Computed values

[DFT-r2SCAN] AgPdF6 (P-1): isochoric heat capacity (50 K) = 40.0 J/(mol K), isochoric heat capacity (100 K) = 85.6 J/(mol K), isochoric heat capacity (200 K) = 140.8 J/(mol K), isochoric heat capacity (298 K) = 165.6 J/(mol K), isochoric heat capacity (600 K) = 189.6 J/(mol K), isochoric heat capacity (1000 K) = 196.0 J/(mol K)
[r2SCAN+rVV10] MgCdTe2 (Cm): isochoric heat capacity (50 K) = 45.2 J/(mol K), isochoric heat capacity (100 K) = 72.8 J/(mol K), isochoric heat capacity (200 K) = 90.8 J/(mol K), isochoric heat capacity (298 K) = 95.6 J/(mol K), isochoric heat capacity (600 K) = 98.8 J/(mol K), isochoric heat capacity (1000 K) = 99.2 J/(mol K)
[r2SCAN+rVV10] BaAg2SnTeS3 (P1): isochoric heat capacity (50 K) = 93.6 J/(mol K), isochoric heat capacity (100 K) = 143.2 J/(mol K), isochoric heat capacity (200 K) = 178.4 J/(mol K), isochoric heat capacity (298 K) = 189.6 J/(mol K), isochoric heat capacity (600 K) = 196.8 J/(mol K), isochoric heat capacity (1000 K) = 198.4 J/(mol K)
[DFT-r2SCAN] Y2RhSi2 (C2/m): isochoric heat capacity (50 K) = 26.5 J/(mol K), isochoric heat capacity (100 K) = 69.0 J/(mol K), isochoric heat capacity (200 K) = 104.0 J/(mol K), isochoric heat capacity (298 K) = 114.5 J/(mol K), isochoric heat capacity (600 K) = 122.0 J/(mol K), isochoric heat capacity (1000 K) = 123.5 J/(mol K)